Calculated properties

ordered CdTe0.25Se0.75 (space group R3m, no. 160), T/K = 300 by r²SCAN+rVV10 => lattice contribution to the thermal conductivity 3.4 W m-1 K-1, k_L (no isotope scattering) 3.4 W m-1 K-1, lattice thermal conductivity including grain-boundary scattering (100 nm grains) 2.0 W m-1 K-1, lattice thermal diffusivity 2.5 mm²/s, C_V/V 1.34 MJ/(m³ K), heat-capacity-weighted relative anharmonic linewidth (% of phonon frequency) 3.0